K2PaF7 (C2/c)
functional: r²SCAN+rVV10
cell volume V: 594.0 Å³
number of formula units Z: 4

Cu3Ga3SiSe8 (P-4)
functional: optPBE-vdW
cell volume V (15 atoms): 353.4 Å³

Ra2AcBiO6 (R-3)
functional: r2SCAN
cell volume V (hexagonal axes, Z = 3): 547.8 Å³

SrCoN3 (C2/m)
functional: r2SCAN
cell volume V (Z = 4): 332.0 Å³

Al4SnSiTe2 (I-4)
functional: r2SCAN
cell volume V (16 atoms): 452.5 Å³

Co3Si3Ge (Cm)
functional: SevenNet-0 (machine-learned potential)
cell volume V (Z = 2): 182.6 Å³
volume per atom: 13.04 Å³

InGa2N3 (Imm2)
functional: PBEsol+D3(BJ)
cell volume V (12 atoms): 151.0 Å³

BaSrTe2 (P4/mmm)
functional: r2SCAN
cell volume V: 164.3 Å³
number of atoms in the cell: 4

Ge2STe2Se (Cm)
functional: r²SCAN+D3(BJ)
cell volume V (12 atoms): 386.8 Å³

NbTiSi4 (F222)
functional: PET-OMat-S (machine-learned potential)
cell volume V: 347.9 Å³
number of atoms in the cell: 24

SiSn (Fm-3m)
functional: PBEsol
cell volume V: 173.3 Å³
number of formula units Z: 4
volume per atom: 21.66 Å³

PbZn19Sn2S19 (P3m1)
functional: r2SCAN
cell volume V: 845.0 Å³
number of atoms in the cell: 41

In3GaN4 (Cm)
functional: LDA
cell volume V: 224.7 Å³
number of formula units Z: 2

Ta4W (I4/m)
functional: LDA
cell volume V: 167.7 Å³
number of formula units Z: 2

LaCuC (C2/m)
functional: r2SCAN
cell volume V (12 atoms): 226.4 Å³
volume per atom: 18.87 Å³

AuCo3Sn4 (P2/m)
functional: PBE
cell volume V: 151.8 Å³
number of atoms in the cell: 8
volume per atom: 18.98 Å³

Pd3PtGeSi3 (Pm)
functional: PET-OMat-S (machine-learned potential)
cell volume V (8 atoms): 124.4 Å³

Pb2CdBr6 (P-3)
functional: optB86b-vdW
cell volume V: 287.6 Å³
number of atoms in the cell: 9

Zr2Ir (I4/mmm)
functional: optPBE-vdW
cell volume V: 117.6 Å³
number of atoms in the cell: 6

HfZrC2 (P4/mmm)
functional: PBEsol
cell volume V (4 atoms): 49.92 Å³

CdLaCuGa2 (I-4m2)
functional: MACE-MPA-0 (machine-learned potential)
cell volume V (Z = 2): 211.1 Å³

columbite-type MgV2O6
functional: SCAN
cell volume V (36 atoms): 358.9 Å³

MgZn5P (P4/mmm)
functional: PET-OMat-S (machine-learned potential)
cell volume V: 118.6 Å³
number of atoms in the cell: 7

Y4SnAsTe2 (P2/m)
functional: r²SCAN+rVV10
cell volume V (8 atoms): 225.9 Å³